KNaNdO5Ta (P4/nmm) | r²SCAN | electron DOS effective mass 0.95 m_0 | effective conduction band density of states (300 K) 2.3e+19 cm^-3 | energy separation between the two lowest conduction bands 0.80 eV
BrClFr (I4/mmm) | r2SCAN+rVV10 | electron DOS effective mass 2.6 m_0 | effective conduction band density of states (300 K) 1.1e+20 cm^-3 | energy separation between the two lowest conduction bands 2.28 eV | effective mass (holes) 1.7 m_0 | effective hole mass for density of states calculations 6.1 m_0 | valence band effective density of states Nv at 300 K 3.8e+20 cm^-3